DFT results

Ru₂NbMg [Fm3̄m]
functional: r2SCAN meta-GGA
cell volume per atom: 15.1 Å³ per atom

TiCaTeO₆ [Pna2₁]
functional: r2SCAN meta-GGA
bulk elastic modulus: 144 GPa

LaAg(SeO4)2 [P-1]
functional: r2SCAN meta-GGA
elastic constant C45: 5.6 GPa
elastic constant C46: 0.5 GPa
elastic constant C56: -2.1 GPa

Rh9As8 [Fm-3m], (210) surface
functional: r²SCAN+rVV10
surface energy per unit area: 1.16 J/m^2

K4UO2(PO4)2 [P42/nmc]
functional: r2SCAN meta-GGA
calculated bandgap energy: 2.42 eV

Sr4Hf3SnO12 [P-1], Al on Sn's site, in the growth that favours it most
functional: r²SCAN with HSE06 band edges
remark: further charges may be stable
E_form at the VBM (q = 0): 1.61 eV
E_form at the VBM (q = -1): 2.69 eV

Sn₄AsTe₇ [P3̄m1]
functional: r²SCAN+rVV10
DOS at the Fermi level (SOC included): 0.38 per eV per atom

Mg₂Ca₄Sb₃As [Cm]
functional: r2SCAN meta-GGA
formation enthalpy: -1.11 eV atom⁻¹

ordered Ga₁.₅Al₀.₅O₃ [Pna2₁]
functional: r2SCAN meta-GGA
mass density: 5.61 g/cc
signed distance to the hull of all other phases (positive above): 15 meV/atom
crystal binding energy relative to isolated atoms: 5.29 eV atom⁻¹

GaZn₂Rh [P6₃/mmc], (112̄0) surface plane, 10.4 Å thick film
functional: GAM
D(E) averaged from about 0.2 eV below to about 0.2 eV above E_F: 0.437 states/eV per atom

scheelite-type MoSrO₄
functional: HSEsol
length of lattice vector a: 5.362 Å
unit cell dimension c: 11.837 Å
observed: a = 5.38, c = 11.97 Å (scheelite type)

TaO2F [Imma]
functional: r2SCAN meta-GGA
electron effective mass for density of states calculations: 1.4 m_e
300 K effective density of conduction-band states N_C: 4.3e+19 cm⁻³
ΔE to next CB: 0.08 eV
m_h: 1.5 m_e
density of states effective mass of holes: 4.9 m_e
effective density of states at the valence band edge at 300 K: 2.7e+20 cm⁻³

Zr3O [R32]
functional: r2SCAN meta-GGA
root-mean-square displacement of Zr along one axis at 298 K: 0.067 Å
root-mean-square displacement of O along one axis at 298 K: 0.071 Å

C₂₀H₂₆CoF₈N₄O₁₀ [P1̄]
functional: r²SCAN+rVV10
VB1–VB2 splitting in the spin channel of the VBM: 0.04 eV
energy distance to the opposite-spin VBM: 0.66 eV

HfMn4Ni15 [P4/mmm]
functional: r2SCAN meta-GGA
Hf magnetic moment: -0.08 μB

Sb (0001) [R3̄m] covered by BaMoO₃ (111) [Pm3̄m]
functional: r²SCAN+rVV10
interface separation energy: 1.31 J/m^2
minimum atom–atom distance between film and substrate: 2.59 Å
contact potential difference Φ(BaMoO₃) − Φ(Sb): -0.30 eV

In₃IrCa₃Ge₂ [P6̄2m]
functional: r2SCAN meta-GGA
absorption cross section per unit volume of a small sphere in water from 400 to 700 nm: 15 μm²/μm³
absorption cross section per unit volume of a small sphere in water from 700 to 1350 nm: 4.9 μm²/μm³

Zn₃CdS₂Se₂ [R3m]
functional: r2SCAN meta-GGA
calculated smallest direct gap: 1.275 eV

VGaO₂ [C2/m]
functional: r2SCAN meta-GGA
mean-field ordering temperature: 364 K
magnon band width: 181 meV
highest magnon speed: 21 km/s

Pd₂Ti₂Hf [I4/mmm]
functional: r2SCAN meta-GGA
mean atoms-in-molecules (AIM) charge on Hf: 1.35 e
mean atoms-in-molecules (AIM) charge on Pd: -1.40 e

Hf3ZrCo4 [R-3m]
functional: r2SCAN meta-GGA
Zr magnetic moment: -0.20 μB

Zr3Ru2RhGa3 [P-62m]
functional: r2SCAN meta-GGA
average interband ε₂ between 800 and 2500 nm: 34

Zn3S2Se [P63mc], at 4 GPa
functional: r2SCAN meta-GGA
calculated smallest direct gap: 2.453 eV

EuPb₂SbO₆ [R3̄]
functional: r2SCAN meta-GGA
Eu magnetic moment: 5.95 μB